First-principles data

compound	symmetry	theory	wavelength (dip in reflectance) [nm]	reflectance (dip in reflectance) [%]
orthorhombic RbZr$_{2}$Se$_{6}$	Immm	r²SCAN+rVV10	440	26
Cu4P	I-42m	r²SCAN	700	49
tetragonal Sc$_{2}$AuZn$_{2}$	I4mm	r²SCAN	440	53
hexagonal ScRuGe	P$\bar{6}$2m	r²SCAN	540	45